Simulation summary

According to AM05, A15 Nb3Al in Pm-3n has a net spin moment of 0.0 Bohr magnetons per atom.